First-principles data

r2SCAN+rVV10 run on tetragonal Mn₄SnTe₂ (manganese tin telluride) (I4/mmm) finished: bulk modulus = 25 GPa
GGA-PBEsol run on cubic Zn-La-Sc-Cd compound ZnLaScCd (F-43m) finished: bulk modulus = 62 GPa
r2SCAN+rVV10 run on tetragonal In₂BiAs (indium bismuth arsenide) (P-4m2) finished: bulk modulus = 47 GPa
r²SCAN run on RbSr2Nb3O10 (P4/mmm) finished: bulk modulus = 100 GPa